Computed values

Q: What does MACE-MPA-0+D3(BJ) (machine-learned potential) give for hexagonal MgS (magnesium sulphide) (P63mc)?
A: The unit-cell volume is 268.6 Å³ and the number of atoms in the cell is 12.

Q: What does r2SCAN+rVV10 give for cubic Tl3SbSe3 (P213)?
A: The unit-cell volume (28 atoms) is 844.2 Å³.

Q: What does r2SCAN+rVV10 give for trigonal Hf4MoS8Te2 (P3m1)?
A: The unit-cell volume (Z = 1) is 344.6 Å³.

Q: What does PBE give for AgV3O7 (C2)?
A: The unit-cell volume is 284.7 Å³ and the number of formula units Z is 2.

Task: estimate the PBEsol result for zinc-blende SiGe (F-43m).
Answer: unit-cell volume 170.0 Å³ and number of formula units Z 4

Task: estimate the PBEsol result for hexagonal LaNbSi3 (P63/mmc).
Answer: unit-cell volume (Z = 2) 189.9 Å³

Task: estimate the r2SCAN+D3(BJ)+SOC result for tetragonal Ga3Al2P5 (I-4m2).
Answer: unit-cell volume 402.4 Å³ and number of formula units Z 2

Q: What does r2SCAN+rVV10 give for triclinic ZrSnPt2Se8 (P1)?
A: The unit-cell volume (24 atoms) is 575.5 Å³.

Task: estimate the MACE-MPA-0 (machine-learned potential) result for Mn4O3S3 (R32).
Answer: unit-cell volume (hexagonal axes) 453.8 Å³ and number of formula units Z 3

Task: estimate the rev-vdW-DF2 result for trigonal TiNF (titanium nitride fluoride) (P3m1).
Answer: unit-cell volume 38.19 Å³ and number of atoms in the cell 3

Task: estimate the r2SCAN+rVV10 result for grossite (CA2).
Answer: unit-cell volume (48 atoms) 591.8 Å³

Q: What does r2SCAN give for hexagonal AuCN (aurous cyanide) (P6mm)?
A: The unit-cell volume (3 atoms) is 52.05 Å³.